Computed values

Ag₂Al₇Ba₃ (R-3m)
functional: DFT (r2SCAN)
g(EF): 0.43 per eV per atom

Pb₂RaSe₃ (Immm)
functional: r2SCAN+rVV10
minimum lead–selenium bond distance d_min: 3.05 angstrom
minimum radium–selenium bond distance d_min: 3.20 angstrom